Q: What does DFT-HSE06 give for cubic Ba2SrWO6 (F-43m)?
A: The theoretical energy band gap is 4.07 eV.